Simulation summary

monoclinic BiCoSc₃ [P2₁/m, monoclinic]; DFT-r2SCAN; bulk modulus: 64 GPa
trigonal In₇ZnAg₄ [P-3m1, trigonal]; DFT-r2SCAN; Ag 4d partial density of states at the Fermi level per eV per Ag atom: 0.052; Zn 3d partial density of states at the Fermi level per eV per Zn atom: 0.008; In 5s partial density of states at the Fermi level per eV per In atom: 0.11; In 5p partial density of states at the Fermi level per eV per In atom: 0.37